Computed values

We ran r2SCAN on rhombohedral Hf4TaC5(10-110) surface (R-3m) (top layer Hf4TaC5, then Hf4TaC5) and found that its tensile surface stress averaged over directions is 3.3 N/m.
We ran DD-RSH-CAM on Sb on Ge's site in TiGeO4 (P21/c) (remark: further charges may be stable) and found that its transition level above valence band (+1/0) is 3.37 eV.
When orthorhombic Sn2Pb3Si3 (Cmm2) ((001) biaxial strain, ε_∥ = +1%, ε_⊥ = 0) is calculated with PET-MAD-S 1.6 (machine-learned potential), the energy relative to the unstrained cell is 1.995 meV/atom and the mean in-plane stress, positive in tension is 1.009 GPa.
We ran r2SCAN+SOC on tetragonal MnPt9Zn2 (P4/mmm) and found that its magnetic anisotropy constant is -0.64 MJ/m³, its magnetic anisotropy energy is -0.71 meV per magnetic atom and its spin magnetisation is 0.27 T.